Compound  Symmetry  Case  Functional  Remark  Result
Pd2TiZr3  #99  -  r²SCAN  -  average net Bader charge per Zr atom 0.81 e; average net Bader charge per Ti atom 0.88 e; average net Bader charge per Pd atom -1.52 e
CrRbP2Se7  #5  -  r2SCAN+rVV10  -  density-of-states mass of conduction electrons 1.9 mₑ; effective density of states in the conduction band at 300 K 6.6e+19 cm^-3; gap to the next-higher conduction band in the same spin channel 0.02 eV; hole effective mass mh* 2.6 mₑ; mdh* 4.1 mₑ; hole effective density of states (Nv) at 300 K 2.1e+20 cm^-3
In4CuMg5  #123  -  r²SCAN  -  Cu 3d orbital occupancy per atom 9.9; EF-referenced center of mass of the occupied Cu 3d partial DOS -3.27 eV; In 5s orbital occupancy per atom 1.4; EF-referenced center of mass of the occupied In 5s partial DOS -5.46 eV; In 5p orbital occupancy per atom 2.8; EF-referenced center of mass of the occupied In 5p partial DOS -3.05 eV
Ru3Cu2O8  #12  -  r²SCAN  -  root-mean-square displacement of Cu along one axis at 298 K 0.077 Å; root-mean-square displacement of Ru along one axis at 298 K 0.060 Å; root-mean-square displacement of O along one axis at 298 K 0.075 Å
PtAgF5  #15  -  r2SCAN + spin-orbit coupling  The undoped crystal's own electrons and holes change the coefficient by 10 μV/K or more up to 10²⁰ per cm³ at 600 K and up to 10²¹ at 900 K, and the second set's often at heavier doping and lower temperature too. Those values, of which some even have their sign reversed, hang on the gap, and on giving electrons and holes the same relaxation time. r2SCAN usually makes a gap too narrow. HSE06 gives these bands a gap of 1.82 eV; The holes are so heavy that they may hop rather than move in bands, which the calculation assumes  undoped electrical conductivity over relaxation time along the best-conducting direction at 300 K 0.00057 ×10¹⁸ per Ω m s; undoped electrical conductivity over relaxation time along the best-conducting direction at 600 K 0.27 ×10¹⁸ per Ω m s; undoped electrical conductivity over relaxation time along the best-conducting direction at 900 K 2.5 ×10¹⁸ per Ω m s; undoped σ/τ along the second-best conducting axis at 300 K 0.00014 ×10¹⁸ per Ω m s; undoped σ/τ along the second-best conducting axis at 600 K 0.035 ×10¹⁸ per Ω m s; undoped σ/τ along the second-best conducting axis at 900 K 0.20 ×10¹⁸ per Ω m s
Zn11CaSi  #12  -  r²SCAN  -  formation energy -0.09 eV/atom
V3Nb3Hf2S12  #1  -  LDA  doubtful  CBM effective mass 1.31 mₑ
Li3UO4  I4/mmm  (100) surface, 8.9 Å film  PBEsol+U  -  net spin moment 0.12 μ_B/atom
GaIn3Te2Se2  #160  -  rVV10  -  Hill shear modulus 13.19 GPa; Young's modulus (Voigt–Reuss–Hill average) 33.93 GPa; elastic stiffness coefficient c11 55.79 GPa; elastic stiffness coefficient c12 18.73 GPa; elastic stiffness coefficient c13 14.63 GPa; elastic stiffness coefficient c33 36.61 GPa
NaPuMoO4(SO4)  I-4  -  r2SCAN+U  -  Pu 6d orbital occupancy per atom 1.1; plutonium 6d band centre (filled states only, valence band top at zero) -5.71 eV; Pu 5f orbital occupancy per atom 5.1; plutonium 5f band centre (filled states only, valence band top at zero) -0.86 eV; Mo 4d orbital occupancy per atom 3.4; molybdenum 4d band centre (filled states only, valence band top at zero) -6.00 eV
Zn3HfMg  #63  -  r²SCAN  -  formation energy -0.20 eV/atom
SrRh2SnBi  P4/nmm  -  r²SCAN  -  ωp 3.79 eV; RMS Fermi velocity 4.45 ×10⁵ m/s; electrical resistivity times electron MFP 16.4 ×10⁻¹⁶ Ω m²; plasma frequency along the direction where it is lowest 2.83 eV; largest intraband plasma frequency 4.18 eV; electrical resistivity times electron mean free path (ρ·λ) for transport along the best axis 13.5 ×10⁻¹⁶ Ω m²
(001)-oriented Ga2Ba2SiO7 surface  #4  BaO-terminated, with GaO beneath  r²SCAN  -  shift of the outer O atoms toward the vacuum, relative to the slab midplane -0.13 Å; shift of the outer Ba atoms toward the vacuum, relative to the slab midplane -0.09 Å
Ni7Gd2  #166  -  r²SCAN  -  calculated energy gap 0.00 eV
Ti4Ba2O9F2  #12  electrons in the conduction band  r2SCAN + spin-orbit coupling  -  maximum PF/τ at 300 K 10 ×10¹⁰ W/(m K² s); maximum PF/τ at 600 K 15 ×10¹⁰ W/(m K² s); maximum PF/τ at 900 K 20 ×10¹⁰ W/(m K² s)
RbAgZnCl4  P21/m  -  r2SCAN+rVV10  -  calculated Eg^dir 3.58 eV